Calculated properties

- Ag2TiO3 (space group Imm2): r2SCAN+rVV10 volume of the conventional unit cell 146.5 Å³, number of formula units Z 2
- KRbAg2O4 (space group Amm2): MACE-MPA-0 (machine-learned potential) cell volume V 339.6 Å³, number of formula units Z 2